DFT results

When Ag6HgGa (space group P4/mmm) is calculated with PBEsol, the unit cell volume is 135.9 Å³ and the number of formula units Z is 1.
We ran PBEsol on LaPtYZn (space group Amm2) and found that its unit cell volume (Z = 2) is 188.8 Å³.
We ran optPBE-vdW on Ga2Mg2S2Se3 (space group P-3m1) and found that its unit cell volume (Z = 1) is 207.8 Å³.
We ran HSE06+D3 on Cd2Se3Zn (space group Imm2) and found that its unit cell volume (12 atoms) is 308.5 Å³.
We ran PBEsol on CsRbSe (space group P4/nmm) and found that its unit cell volume is 245.4 Å³, its number of formula units Z is 2 and its volume per atom is 40.90 Å³.
When ZnTe (space group F-43m) is calculated with PBE, the unit cell volume is 236.2 Å³ and the number of formula units Z is 4.
When Mn3O4Tl (space group Fm-3m) is calculated with PBE+U, the unit cell volume is 908.2 Å³ and the number of formula units Z is 8.
We ran r²SCAN on Th2Zn17-type Fe17Y2 and found that its unit cell volume (hexagonal axes) is 783.8 Å³ and its number of formula units Z is 3.
We ran rVV10 on NaCdI3 (space group C2/m) and found that its unit cell volume (Z = 4) is 733.4 Å³.
We ran PBE on GdLuO3 (space group R-3) and found that its unit cell volume (hexagonal axes, 30 atoms) is 441.6 Å³.
When CaLa3Se4 (space group Pm-3m) is calculated with r2SCAN+rVV10, the unit cell volume is 221.4 Å³, the number of atoms in the cell is 8 and the volume per atom is 27.67 Å³.
When La16OTe31 (space group Cm) is calculated with r²SCAN, the unit cell volume (96 atoms) is 3130 Å³ and the volume per atom is 32.60 Å³.
We ran PBEsol on Ta (space group Cccm) and found that its unit cell volume is 216.6 Å³, its number of atoms in the cell is 12 and its volume per atom is 18.05 Å³.
We ran PBEsol on ordered Zr0.5Ti0.5O2 (space group I-4m2) and found that its unit cell volume (12 atoms) is 152.9 Å³.
We ran LDA on AlHfZr (space group P63/mmc) and found that its unit cell volume is 114.9 Å³ and its number of atoms in the cell is 6.
When AlB2-type YB2 (space group P6/mmm) is calculated with r²SCAN, the unit cell volume is 36.44 Å³, the number of atoms in the cell is 3 and the volume per atom is 12.14 Å³.